First-principles data

With PET-OMAD-S (machine-learned potential), we obtain for Al2 In4 P5 Sb1 [Pm] a unit-cell volume (12 atoms) of 298.4 Å³.